[r2SCAN + SOC] Pb2MgWO6 (space group Fm-3m, no. 225), positive charge carriers (holes): S (900 K, doping 1e+18 cm⁻³) = 734 μV K⁻¹, S (900 K, doping 1e+19 cm⁻³) = 537 μV K⁻¹, S (900 K, doping 1e+20 cm⁻³) = 345 μV K⁻¹, S (900 K, doping 1e+21 cm⁻³) = 194 μV K⁻¹
[r2SCAN + SOC] RbBrO3 (space group R3m, no. 160), positive charge carriers (holes): S (900 K, doping 1e+18 cm⁻³) = 800 μV K⁻¹, S (900 K, doping 1e+19 cm⁻³) = 602 μV K⁻¹, S (900 K, doping 1e+20 cm⁻³) = 405 μV K⁻¹, S (900 K, doping 1e+21 cm⁻³) = 219 μV K⁻¹
[HSE06 + SOC] K2Se2 (space group P-62m, no. 189), negative charge carriers (e⁻): S (900 K, doping 1e+18 cm⁻³) = -682 μV K⁻¹, S (900 K, doping 1e+19 cm⁻³) = -484 μV K⁻¹, S (900 K, doping 1e+20 cm⁻³) = -292 μV K⁻¹, S (900 K, doping 1e+21 cm⁻³) = -123 μV K⁻¹
[r2SCAN + SOC] NaCuTe (space group P4/nmm, no. 129), negative charge carriers (e⁻): S (900 K, doping 1e+18 cm⁻³) = -438 μV K⁻¹, S (900 K, doping 1e+19 cm⁻³) = -261 μV K⁻¹, S (900 K, doping 1e+20 cm⁻³) = -178 μV K⁻¹
[HSE06 + SOC] Nb3TeI7 (space group P3m1), holes: S (900 K, doping 1e+18 cm⁻³) = 297 μV K⁻¹, S (900 K, doping 1e+19 cm⁻³) = 543 μV K⁻¹, S (900 K, doping 1e+20 cm⁻³) = 355 μV K⁻¹, S (900 K, doping 1e+21 cm⁻³) = 169 μV K⁻¹
[HSE06 + SOC] YMgIn (space group P-62m, no. 189), positive charge carriers (holes): S (900 K, doping 1e+18 cm⁻³) = -23 μV K⁻¹, S (900 K, doping 1e+19 cm⁻³) = -23 μV K⁻¹, S (900 K, doping 1e+20 cm⁻³) = -19 μV K⁻¹, S (900 K, doping 1e+21 cm⁻³) = 42 μV K⁻¹
[r2SCAN + SOC] ordered SnSe0.2S0.8 (space group C2/m, no. 12), negative charge carriers (e⁻) (remark: The undoped crystal's own electrons and holes change the coefficient by 10 μV/K or more up to 10¹⁹ per cm³ at 300 K, up to 10²⁰ at 600 K and up to 10²⁰ at 900 K, and the second set's often at heavier doping and lower temperature too. Those values hang on the gap, and on giving electrons and holes the same relaxation time. r2SCAN usually makes a gap too narrow. HSE06 gives these bands a gap of 0.13 eV): S (900 K, doping 1e+18 cm⁻³) = -21 μV K⁻¹, S (900 K, doping 1e+19 cm⁻³) = -40 μV K⁻¹, S (900 K, doping 1e+20 cm⁻³) = -141 μV K⁻¹, S (900 K, doping 1e+21 cm⁻³) = -71 μV K⁻¹
[r2SCAN + SOC] SrCu2F8 (space group I422, no. 97), negative charge carriers (e⁻) (remark: The electrons are so heavy that they may hop rather than move in bands, which the calculation assumes): S (900 K, doping 1e+18 cm⁻³) = -839 μV K⁻¹, S (900 K, doping 1e+19 cm⁻³) = -643 μV K⁻¹, S (900 K, doping 1e+20 cm⁻³) = -444 μV K⁻¹, S (900 K, doping 1e+21 cm⁻³) = -245 μV K⁻¹
[r2SCAN + SOC] SrSiTeO6 (space group P312), holes (remark: The holes are so heavy that they may hop rather than move in bands, which the calculation assumes): S (900 K, doping 1e+18 cm⁻³) = 913 μV K⁻¹, S (900 K, doping 1e+19 cm⁻³) = 715 μV K⁻¹, S (900 K, doping 1e+20 cm⁻³) = 517 μV K⁻¹, S (900 K, doping 1e+21 cm⁻³) = 318 μV K⁻¹
[HSE06 + SOC] Cd2OTe (space group I-42d, no. 122), negative charge carriers (e⁻): S (900 K, doping 1e+18 cm⁻³) = -183 μV K⁻¹, S (900 K, doping 1e+19 cm⁻³) = -151 μV K⁻¹
[r2SCAN + SOC] ordered AlSb0.5P0.5 (space group I-42d, no. 122), negative charge carriers (e⁻): S (900 K, doping 1e+18 cm⁻³) = -620 μV K⁻¹, S (900 K, doping 1e+19 cm⁻³) = -423 μV K⁻¹, S (900 K, doping 1e+20 cm⁻³) = -234 μV K⁻¹, S (900 K, doping 1e+21 cm⁻³) = -90 μV K⁻¹
[r2SCAN + SOC] Ba2Ca2Sb2O (space group I4/mmm, no. 139), positive charge carriers (holes) (remark: The undoped crystal's own electrons and holes change the coefficient by 10 μV/K or more up to 10¹⁸ per cm³ at 600 K and up to 10¹⁹ at 900 K, and the second set's often at heavier doping and lower temperature too. Those values hang on the gap, and on giving electrons and holes the same relaxation time. r2SCAN usually makes a gap too narrow. HSE06 gives these bands a gap of 0.72 eV): S (900 K, doping 1e+18 cm⁻³) = 128 μV K⁻¹, S (900 K, doping 1e+19 cm⁻³) = 312 μV K⁻¹, S (900 K, doping 1e+20 cm⁻³) = 152 μV K⁻¹, S (900 K, doping 1e+21 cm⁻³) = 72 μV K⁻¹
[HSE06 + SOC] ordered Sn0.25Ge0.5Si0.25 (space group I-42d, no. 122), negative charge carriers (e⁻): S (900 K, doping 1e+18 cm⁻³) = -611 μV K⁻¹, S (900 K, doping 1e+19 cm⁻³) = -462 μV K⁻¹, S (900 K, doping 1e+20 cm⁻³) = -271 μV K⁻¹, S (900 K, doping 1e+21 cm⁻³) = -116 μV K⁻¹
[HSE06 + SOC] CrB-type VB (space group Cmcm, no. 63), positive charge carriers (holes): S (900 K, doping 1e+18 cm⁻³) = -40 μV K⁻¹, S (900 K, doping 1e+19 cm⁻³) = -40 μV K⁻¹, S (900 K, doping 1e+20 cm⁻³) = -40 μV K⁻¹, S (900 K, doping 1e+21 cm⁻³) = -39 μV K⁻¹
[r2SCAN + SOC] Ba2Cu2O5 (space group Pna21, no. 33), positive charge carriers (holes) (remark: The undoped crystal's own electrons and holes change the coefficient by 10 μV/K or more up to 10¹⁹ per cm³ at 900 K, and the second set's often at heavier doping and lower temperature too. Those values, of which some even have their sign reversed, hang on the gap, and on giving electrons and holes the same relaxation time. r2SCAN usually makes a gap too narrow; The holes are so heavy that they may hop rather than move in bands, which the calculation assumes): S (900 K, doping 1e+19 cm⁻³) = 636 μV K⁻¹, S (900 K, doping 1e+20 cm⁻³) = 492 μV K⁻¹, S (900 K, doping 1e+21 cm⁻³) = 295 μV K⁻¹
[r2SCAN + SOC] Mg2CdZnSe4 (space group I-42m), electrons: S (900 K, doping 1e+18 cm⁻³) = -416 μV K⁻¹, S (900 K, doping 1e+19 cm⁻³) = -226 μV K⁻¹, S (900 K, doping 1e+20 cm⁻³) = -81 μV K⁻¹
[r2SCAN + SOC] BaAg2SnSe4 (space group I222, no. 23), negative charge carriers (e⁻) (remark: The undoped crystal's own electrons and holes change the coefficient by 10 μV/K or more up to 10¹⁸ per cm³ at 600 K and up to 10¹⁹ at 900 K, and the second set's often at heavier doping and lower temperature too. Those values hang on the gap, and on giving electrons and holes the same relaxation time. r2SCAN usually makes a gap too narrow. HSE06 gives these bands a gap of 0.88 eV): S (900 K, doping 1e+18 cm⁻³) = -73 μV K⁻¹, S (900 K, doping 1e+19 cm⁻³) = -296 μV K⁻¹, S (900 K, doping 1e+20 cm⁻³) = -185 μV K⁻¹, S (900 K, doping 1e+21 cm⁻³) = -88 μV K⁻¹
[HSE06 + SOC] BaSeF6 (space group R-3m), electrons: S (900 K, doping 1e+18 cm⁻³) = -817 μV K⁻¹, S (900 K, doping 1e+19 cm⁻³) = -619 μV K⁻¹, S (900 K, doping 1e+20 cm⁻³) = -421 μV K⁻¹, S (900 K, doping 1e+21 cm⁻³) = -224 μV K⁻¹
[r2SCAN + SOC] ordered Sn0.5Ge0.5S (space group Pmc21, no. 26), positive charge carriers (holes) (remark: The undoped crystal's own electrons and holes change the coefficient by 10 μV/K or more up to 10¹⁸ per cm³ at 900 K, and the second set's often at heavier doping and lower temperature too. Those values hang on the gap, and on giving electrons and holes the same relaxation time. r2SCAN usually makes a gap too narrow. HSE06 gives these bands a gap of 1.28 eV): S (900 K, doping 1e+18 cm⁻³) = 626 μV K⁻¹, S (900 K, doping 1e+19 cm⁻³) = 477 μV K⁻¹, S (900 K, doping 1e+20 cm⁻³) = 292 μV K⁻¹, S (900 K, doping 1e+21 cm⁻³) = 148 μV K⁻¹
[HSE06 + SOC] TlVO2(SO4)·3H2O (space group P21, no. 4), positive charge carriers (holes) (remark: The holes are so heavy that they may hop rather than move in bands, which the calculation assumes): S (900 K, doping 1e+18 cm⁻³) = 806 μV K⁻¹, S (900 K, doping 1e+19 cm⁻³) = 608 μV K⁻¹, S (900 K, doping 1e+20 cm⁻³) = 409 μV K⁻¹, S (900 K, doping 1e+21 cm⁻³) = 204 μV K⁻¹
[HSE06 + SOC] Ca2LaTaN4 (space group Pmn21, no. 31), negative charge carriers (e⁻): S (900 K, doping 1e+18 cm⁻³) = -662 μV K⁻¹, S (900 K, doping 1e+19 cm⁻³) = -464 μV K⁻¹, S (900 K, doping 1e+20 cm⁻³) = -271 μV K⁻¹, S (900 K, doping 1e+21 cm⁻³) = -117 μV K⁻¹
[r2SCAN + SOC] ordered Ba0.5Sr0.25Ca0.25Te (space group P2/m, no. 10), positive charge carriers (holes): S (900 K, doping 1e+18 cm⁻³) = 622 μV K⁻¹, S (900 K, doping 1e+19 cm⁻³) = 425 μV K⁻¹, S (900 K, doping 1e+20 cm⁻³) = 235 μV K⁻¹, S (900 K, doping 1e+21 cm⁻³) = 85 μV K⁻¹
[r2SCAN + SOC] Zn3Al2SeS5 (space group R3, no. 146), negative charge carriers (e⁻): S (900 K, doping 1e+18 cm⁻³) = -488 μV K⁻¹, S (900 K, doping 1e+19 cm⁻³) = -298 μV K⁻¹, S (900 K, doping 1e+20 cm⁻³) = -169 μV K⁻¹
[HSE06 + SOC] Ag2SnSeS2 (space group Cmc21, no. 36), negative charge carriers (e⁻): S (900 K, doping 1e+18 cm⁻³) = -400 μV K⁻¹, S (900 K, doping 1e+19 cm⁻³) = -214 μV K⁻¹, S (900 K, doping 1e+20 cm⁻³) = -79 μV K⁻¹